the nickel titanium fluoride NiTiF6 [No. 148] was studied in r2SCAN+rVV10, where its cell volume V (hexagonal axes) equals 284.6 Å³, its number of atoms in the cell equals 24 and its volume per atom equals 11.86 Å³. intermetallic Nb6V [No. 12] was studied in PBEsol, where its unit-cell volume equals 236.7 Å³ and its number of formula units Z equals 2. Cd2HgSeTeS [No. 5] was studied in PBEsol+D3(BJ), where its unit cell volume equals 678.4 Å³ and its number of atoms in the cell equals 24. intermetallic Y8Ni [No. 189] was studied in SevenNet-l3i5 (machine-learned potential), where its unit cell volume equals 268.6 Å³ and its number of formula units Z equals 1. W3MoC4 [Amm2] was studied in RPBE, where its cell volume equals 169.3 Å³ and its number of formula units Z equals 2. PON [No. 33] was studied in HSE06, where its unit cell volume (Z = 8) equals 347.0 Å³. intermetallic Sr3Zn3Ga [No. 2] was studied in PBEsol, where its volume of the conventional unit cell (14 atoms) equals 374.6 Å³. the manganese ruthenium fluoride MnRuF6 [No. 2] was studied in r2SCAN, where its unit cell volume equals 103.2 Å³ and its number of atoms in the cell equals 8. Zr2Pt2GaAl [P-6m2] was studied in r2SCAN, where its unit cell volume equals 103.2 Å³ and its number of atoms in the cell equals 6. Within PET-MAD-S 1.6 (machine-learned potential), intermetallic Pt3Cd3Ga2 [No. 25] is found to have a volume of the unit cell (8 atoms) of 140.7 Å³. Rb(NH3)2I [No. 15] was studied in r2SCAN+rVV10, where its volume of the conventional unit cell (Z = 4) equals 602.4 Å³ and its volume per atom equals 15.06 Å³. Within PBEsol, intermetallic FeCo2 [No. 164] is found to have a cell volume of 64.91 Å³ and a number of formula units Z of 2.